crystal; space group; functional; HSE06 birefringence at 193 nm; real part of the complex refractive index at 193 nm from HSE06 bands
GdCuO2; R-3m, rhombohedral; HSE; 0.434; 1.82